Calculated properties

Compound  Space group  Functional  Remark  Result
scandium zirconium arsenide (ScZrAs2)  R-3m  DFT (r2SCAN)  -  unit-cell volume (hexagonal axes) 244.1 Å³; number of formula units Z 3
Sc-Cu-Ag compound ScCuAg2  P4mm  hybrid DFT (HSE06)  -  unit-cell volume (Z = 1) 69.84 Å³
Hf-Ti-Ir compound Hf2Ti3Ir  R-3m  HISS  -  unit-cell volume (hexagonal axes, Z = 3) 324.6 Å³; volume per atom 18.03 Å³
HIIn2Se3  Cm  r2SCAN+rVV10  -  unit-cell volume 813.7 Å³; number of atoms in the cell 28; volume per atom 29.06 Å³
rubidium barium copper fluoride (RbBaCu2F8)  I-4  DFT (r2SCAN)  -  unit-cell volume (24 atoms) 365.8 Å³
Ba2MnP2  Ibam  r2SCAN+rVV10  -  unit-cell volume (20 atoms) 566.0 Å³; volume per atom 28.30 Å³
calcium gallium oxide (CaGa2O4)  Fd-3m  DFT (r2SCAN)  -  unit-cell volume 655.8 Å³; number of formula units Z 8
matlockite-type BrFPb  -  MS2  -  unit-cell volume (Z = 2) 132.8 Å³; volume per atom 22.14 Å³
copper titanium fluoride (CuTiF6)  P-1  r2SCAN+U  -  unit-cell volume (8 atoms) 101.3 Å³
CKN  Pmmn  DFT-PBE  -  unit-cell volume (6 atoms) 141.5 Å³; volume per atom 23.58 Å³
B3 CaSe  -  DFT-PBEsol  -  unit-cell volume 274.9 Å³; number of atoms in the cell 8
SrIn2As2  P63/mmc  DFT (r2SCAN)  -  unit-cell volume 285.1 Å³; number of formula units Z 2
C7H10Se5  P1  BEEF-vdW  -  unit-cell volume 338.3 Å³; number of atoms in the cell 22
lithium plutonium niobium nitride (LiPuNb2N4)  P2/m  DFT (r2SCAN)  -  unit-cell volume 92.08 Å³; number of atoms in the cell 8
tantalum tin sulfide (TaSnS4)  P2/m  PBE+D3(BJ)  -  unit-cell volume 128.2 Å³; number of formula units Z 1; volume per atom 21.37 Å³
copper gold telluride (Cu2AuTe6)  P-31m  HISS+SOC  -  unit-cell volume (9 atoms) 217.5 Å³; volume per atom 24.17 Å³
La-Pt-Pb compound La2PtPb3  Imm2  DFT-PBEsol  -  unit-cell volume 350.3 Å³; number of atoms in the cell 12; volume per atom 29.19 Å³
CdZnMnTe3  Imm2  DFT (r2SCAN)  -  unit-cell volume 379.4 Å³; number of atoms in the cell 12
CSi3  R3m  DFT-PBEsol  -  unit-cell volume (hexagonal axes, Z = 3) 170.2 Å³; volume per atom 14.19 Å³
yttrium gold zinc silicide (Y2AuZnSi2)  P-6m2  DFT-PBEsol  -  unit-cell volume (Z = 1) 118.2 Å³
barium nickel oxide (BaNiO2)  Cmcm  MACE-MPA-0 (machine-learned potential)  -  unit-cell volume 266.3 Å³; number of atoms in the cell 16
zinc scandium oxide (ZnSc2O)  R-3m  BEEF-vdW  -  unit-cell volume (hexagonal axes) 188.3 Å³; number of formula units Z 3; volume per atom 15.69 Å³
Zr-Ga-Al compound Zr6Ga2Al  P-62m  DFT (r2SCAN)  -  unit-cell volume 188.2 Å³; number of atoms in the cell 9; volume per atom 20.91 Å³
NdOs2B2  Fddd  DFT-PBE  -  unit-cell volume 609.2 Å³; number of formula units Z 8
Hf-Ru-In compound Hf4Ru5In  P4/mmm  DFT (r2SCAN)  -  unit-cell volume (Z = 1) 167.7 Å³
CdPb3S3Se  R3m  PET-MAD-S 1.6 (machine-learned potential)  -  unit-cell volume (hexagonal axes, 24 atoms) 614.5 Å³
FeNiB2  Pmn21  SevenNet-l3i5 (machine-learned potential)  doubtful: it relaxed to a cell whose proportions differ from the given one's by over 8%  unit-cell volume 65.04 Å³; number of atoms in the cell 8
LaHfNbO6  P-31c  DFT (r2SCAN)  -  unit-cell volume 257.8 Å³; number of atoms in the cell 18; volume per atom 14.32 Å³
O11Sb2Te2  C2/c  DFT (r2SCAN)  -  unit-cell volume 690.0 Å³; number of atoms in the cell 60; volume per atom 11.50 Å³
CaAuZn2Sn  Fmm2  DFT (r2SCAN)  -  unit-cell volume (20 atoms) 428.0 Å³; volume per atom 21.40 Å³
stannite-type CdCu2S4Sn  -  CHGNet 0.3.0 (machine-learned potential)  -  unit-cell volume (16 atoms) 347.7 Å³
magnesium iron carbide (MgFe3C)  Pm-3m  SevenNet-0 (machine-learned potential)  -  unit-cell volume 55.40 Å³; number of atoms in the cell 5